r2SCAN+rVV10 predicts that Ba1 F1 Se1 [C2/m] (at 300 K) has a frequency at which the normalised accumulated lattice thermal conductivity for 100 nm crystallites reaches 50% of 59 cm⁻¹ and a frequency at which the normalised accumulated lattice thermal conductivity for 100 nm crystallites reaches 90% of 116 cm⁻¹. r2SCAN+rVV10 gives Cd1 Dy2 Te4 [Fd-3m] (at 300 K) a frequency at which the normalised accumulated lattice thermal conductivity for 100 nm crystallites reaches 50% of 27 cm⁻¹ and a frequency at which the normalised accumulated lattice thermal conductivity for 100 nm crystallites reaches 90% of 86 cm⁻¹. r²SCAN gives As1 Ge1 P1 Zn1 [R3m] (at 300 K) a frequency at which the normalised accumulated lattice thermal conductivity for 100 nm crystallites reaches 50% of 80 cm⁻¹ and a frequency at which the normalised accumulated lattice thermal conductivity for 100 nm crystallites reaches 90% of 137 cm⁻¹. r²SCAN gives Cu1 Gd2 O4 [Cmce] (at 300 K) a frequency at which the normalised accumulated lattice thermal conductivity for 100 nm crystallites reaches 50% of 80 cm⁻¹ and a frequency at which the normalised accumulated lattice thermal conductivity for 100 nm crystallites reaches 90% of 409 cm⁻¹. r²SCAN predicts that Ga1 O3 Rh1 [R-3] (at 300 K) has a frequency at which the normalised accumulated lattice thermal conductivity for 100 nm crystallites reaches 50% of 112 cm⁻¹ and a frequency at which the normalised accumulated lattice thermal conductivity for 100 nm crystallites reaches 90% of 236 cm⁻¹. r²SCAN gives Ir1 Mg1 O6 Sr3 [R-3c] (at 600 K) a frequency at which the normalised accumulated lattice thermal conductivity for 100 nm crystallites reaches 50% of 76 cm⁻¹ and a frequency at which the normalised accumulated lattice thermal conductivity for 100 nm crystallites reaches 90% of 306 cm⁻¹. r²SCAN gives As2 Hf3 Ni4 Sb2 [I-42m] (at 600 K) a frequency at which the normalised accumulated lattice thermal conductivity for 100 nm crystallites reaches 50% of 60 cm⁻¹ and a frequency at which the normalised accumulated lattice thermal conductivity for 100 nm crystallites reaches 90% of 122 cm⁻¹. r2SCAN+U predicts that Fe1 O6 Rh1 Sr3 [R-3c] (at 300 K) has a frequency at which the normalised accumulated lattice thermal conductivity for 100 nm crystallites reaches 50% of 94 cm⁻¹ and a frequency at which the normalised accumulated lattice thermal conductivity for 100 nm crystallites reaches 90% of 253 cm⁻¹. r2SCAN+U gives Co1 Cu2 O5 Si1 [C2/m] (at 300 K) a frequency at which the normalised accumulated lattice thermal conductivity for 100 nm crystallites reaches 50% of 66 cm⁻¹ and a frequency at which the normalised accumulated lattice thermal conductivity for 100 nm crystallites reaches 90% of 252 cm⁻¹. r²SCAN gives O6 W1 Y2 [P42/mnm] (at 600 K) a frequency at which the normalised accumulated lattice thermal conductivity for 100 nm crystallites reaches 50% of 74 cm⁻¹ and a frequency at which the normalised accumulated lattice thermal conductivity for 100 nm crystallites reaches 90% of 234 cm⁻¹. r2SCAN+U+rVV10 gives O7 V3 [Pmmn] (at 300 K) a frequency at which the normalised accumulated lattice thermal conductivity for 100 nm crystallites reaches 50% of 94 cm⁻¹ and a frequency at which the normalised accumulated lattice thermal conductivity for 100 nm crystallites reaches 90% of 404 cm⁻¹. r2SCAN+rVV10 predicts that Cs1 In7 S9 [Pmmn] (at 600 K) has a frequency at which the normalised accumulated lattice thermal conductivity for 100 nm crystallites reaches 50% of 46 cm⁻¹ and a frequency at which the normalised accumulated lattice thermal conductivity for 100 nm crystallites reaches 90% of 138 cm⁻¹. r²SCAN gives Na2GeTeO6 [P-31c] (at 600 K) a frequency at which the normalised accumulated lattice thermal conductivity for 100 nm crystallites reaches 50% of 90 cm⁻¹ and a frequency at which the normalised accumulated lattice thermal conductivity for 100 nm crystallites reaches 90% of 285 cm⁻¹. r²SCAN predicts that CoAsS [Pmn21] (at 300 K) has a frequency at which the normalised accumulated lattice thermal conductivity for 100 nm crystallites reaches 50% of 136 cm⁻¹ and a frequency at which the normalised accumulated lattice thermal conductivity for 100 nm crystallites reaches 90% of 257 cm⁻¹. r²SCAN gives Ag2 Ge1 In2 S6 [Cc] (at 300 K) a frequency at which the normalised accumulated lattice thermal conductivity for 100 nm crystallites reaches 50% of 22 cm⁻¹ and a frequency at which the normalised accumulated lattice thermal conductivity for 100 nm crystallites reaches 90% of 96 cm⁻¹. r²SCAN gives Na6 P4 W1 [P63mc] (at 600 K) a frequency at which the normalised accumulated lattice thermal conductivity for 100 nm crystallites reaches 50% of 42 cm⁻¹ and a frequency at which the normalised accumulated lattice thermal conductivity for 100 nm crystallites reaches 90% of 109 cm⁻¹.